Simulation summary

* orthorhombic CdBeSe2 (Pna2_1), nitrogen-for-selenium substitution, site at 0.05 0.6 0.66, multiplicity 4, Wyckoff letter a: r2SCAN with HSE06 band edges charge-state transition level (+1/-1) referenced to the VBM 0.20 eV, charge-state transition level (+1/-1) under the CBM 2.62 eV
* beta-trisilicon tetranitride (P6_3/m), defect pair of a phosphorus-for-silicon substitution and a phosphorus-for-silicon substitution: r2SCAN meta-GGA charge-state transition level (+2/0) referenced to the VBM 2.23 eV, charge-state transition level (0/-2) referenced to the VBM 3.91 eV
* monoclinic zinc oxysulphate (P2_1/m), nitrogen-for-oxygen substitution, reduced coordinates (0.13, 0.25, 0.01), position 2e: HSE06 hybrid DFT charge-state transition level (+1/0) referenced to the VBM 0.56 eV, charge-state transition level (+1/0) under the CBM 5.06 eV, charge-state transition level (0/-1) referenced to the VBM 1.79 eV, charge-state transition level (0/-1) under the CBM 3.83 eV
* diamond (carbon), defect pair of a native carbon interstitial and aluminum on a lattice site: r2SCAN meta-GGA charge-state transition level (0/-1) referenced to the VBM 1.88 eV, charge-state transition level (-1/-2) referenced to the VBM 3.47 eV
* bixbyite yttrium sesquioxide, zinc-for-yttrium substitution: PBE0 (remark: the host may rearrange around Zn_Y(+1)) charge-state transition level (+1/0) referenced to the VBM 1.20 eV
* monoclinic Ca5Si2O8(CO3) (P2_1/c), aluminum-for-silicon substitution, reduced coordinates (0.44, 0.22, 0.37), position 4e: HSE06 hybrid DFT (remark: further charges may be stable) charge-state transition level (0/-1) referenced to the VBM 0.93 eV, charge-state transition level (0/-1) under the CBM 5.46 eV
* orthorhombic HgZn2S3 (Fdd2), mercury vacancy defect: r2SCAN with HSE06 band edges charge-state transition level (+2/0) referenced to the VBM 0.46 eV, charge-state transition level (+2/0) under the CBM 1.65 eV, charge-state transition level (0/-1) referenced to the VBM 0.73 eV, charge-state transition level (0/-1) under the CBM 1.38 eV, charge-state transition level (-1/-2) referenced to the VBM 0.82 eV, charge-state transition level (-1/-2) under the CBM 1.29 eV
* rosiaite-type calcium metaantimonate, calcium on the antimony site: HSE06 hybrid DFT charge-state transition level (-2/-3) referenced to the VBM 2.82 eV, charge-state transition level (-2/-3) under the CBM 1.96 eV
* tetragonal lithium metaborate, carbon-for-oxygen substitution: HSE06 hybrid DFT charge-state transition level (+4/+2) referenced to the VBM 1.41 eV, charge-state transition level (+4/+2) under the CBM 7.81 eV, charge-state transition level (+2/+1) referenced to the VBM 2.43 eV, charge-state transition level (+2/+1) under the CBM 6.78 eV, charge-state transition level (-1/-2) referenced to the VBM 6.22 eV, charge-state transition level (-1/-2) under the CBM 2.99 eV
* ScVO4 (Cmcm), V vacancy: HSE06 hybrid DFT (remark: further charges may be stable) charge-state transition level (-1/-2) referenced to the VBM 2.85 eV, charge-state transition level (-1/-2) under the CBM 1.78 eV
* tetragonal ordered Mg0.5Hg0.5Se (P-4m2), mercury on the magnesium site: HSE06 hybrid DFT (remark: further charges may be stable) charge-state transition level (+2/0) referenced to the VBM 0.06 eV, charge-state transition level (+2/0) under the CBM 1.45 eV
* orthorhombic magnesium ditantalate (Pbcn), hydrogen at an interstitial site: HSE06 hybrid DFT (remark: further charges may be stable) charge-state transition level (+1/-1) referenced to the VBM 4.84 eV, charge-state transition level (+1/-1) under the CBM 0.92 eV
* monoclinic KCu4AsS4 (P2_1), arsenic on the copper site, site at 0.42 0.12 0.87, multiplicity 2, Wyckoff letter a: r2SCAN with HSE06 band edges charge-state transition level (0/-1) referenced to the VBM 1.39 eV, charge-state transition level (0/-1) under the CBM 0.85 eV, charge-state transition level (-1/-2) referenced to the VBM 1.54 eV, charge-state transition level (-1/-2) under the CBM 0.70 eV
* GeSi3O8 (P3221), interstitial H: HSE06 hybrid DFT charge-state transition level (+1/-1) referenced to the VBM 4.67 eV, charge-state transition level (+1/-1) under the CBM 2.30 eV
* LiTlNd2Mo4O16 (C2/c), Mo vacancy, site 8f at 0.01 0.25 0.65: HSE06 hybrid DFT (remark: 4f levels left out) charge-state transition level (-1/-2) referenced to the VBM 1.79 eV, charge-state transition level (-1/-2) under the CBM 2.02 eV, charge-state transition level (-2/-3) referenced to the VBM 2.06 eV, charge-state transition level (-2/-3) under the CBM 1.75 eV
* Sr3Si2As4 (C2/c), interstitial H: r2SCAN+rVV10 with HSE06 band edges charge-state transition level (+1/-1) referenced to the VBM 0.96 eV, charge-state transition level (+1/-1) under the CBM 0.53 eV